Computed values

UPt in Cmcm | r2SCAN | DOS(EF) 1.18 per eV per atom
CuGe2P3 in Cc | r2SCAN (remark: signs depend on the cell's orientation) | piezoelectric stress coefficient e11 0.09 C/m2 | piezoelectric stress coefficient e12 -0.16 C/m2 | piezoelectric stress coefficient e13 -0.03 C/m2 | piezoelectric stress coefficient e15 0.13 C/m2 | piezoelectric stress coefficient e24 0.13 C/m2 | piezoelectric stress coefficient e26 -0.14 C/m2
YSn2 in Cmcm, (151) facet | r2SCAN (remark: perhaps lowered by a distortion) | E_surf 0.87 J m-2
α-zirconium in P63/mmc | r2SCAN | density 6.45 g/cc | cohesive energy per atom 5.68 eV atom⁻¹ | Fermi-level density of states 0.764 per eV per atom; vs measured: density 6.52 g/cm³ (α, hcp, 293 K), cohesive energy 610 kJ/mol (enthalpy of atomisation)
La3Ga5O12 (lanthanum gallium garnet) in Ia-3d | r2SCAN | second-order elastic constant C11 264 GPa | second-order elastic constant C12 109 GPa | second-order elastic constant C44 75.1 GPa
BaZr4N6 in Cmcm | r2SCAN | formation energy per atom -1.69 eV atom⁻¹
Li4Pa3S8 in C2 | r2SCAN | Li–S nearest-neighbor distance 2.39 Å | Pa–S nearest-neighbor distance 2.73 Å
Ba2ZrSe2S2 in I4/mmm, free carriers (electrons) | r2SCAN+SOC (remark: The undoped crystal's own electrons and holes change the coefficient by 10 μV/K or more up to 10¹⁸ per cm³ at 600 K and up to 10¹⁹ at 900 K, and the second set's often at heavier doping and lower temperature too. Those values hang on the gap, and on giving electrons and holes the same relaxation time. r2SCAN usually makes a gap too narrow. HSE06 gives these bands a gap of 1.03 eV) | Seebeck coefficient at 600 K and a carrier concentration of 1e+18 cm⁻³ -499 μV K⁻¹ | Seebeck coefficient at 600 K and a carrier concentration of 1e+19 cm⁻³ -312 μV K⁻¹ | Seebeck coefficient at 600 K and a carrier concentration of 1e+20 cm⁻³ -119 μV K⁻¹
CsTaO3 in R-3 | revTPSS (remark: doubtful: it includes the strain energy of another functional's geometry) | formation energy per atom -2.54 eV atom⁻¹
BaAg2In5 in Immm | r2SCAN | Im ε_inter at ħω = 0.5 eV 52 | Im ε_inter at ħω = 0.75 eV 52 | Im ε_inter at ħω = 1 eV 59 | Im ε_inter at ħω = 1.25 eV 48 | Im ε_inter at ħω = 1.5 eV 42 | Im ε_inter at ħω = 2 eV 22
Ba3AgNb2O9 in C2/m | r2SCAN | energy above the convex hull 24 meV/atom | cohesive energy per atom 5.94 eV atom⁻¹ | density 6.48 g/cc
LaCo2Ag in P4/mmm | MACE-MPA-0 (machine-learned potential) | lowest q = 0 optical phonon frequency ν_opt (minus sign if imaginary) 71.85 cm⁻¹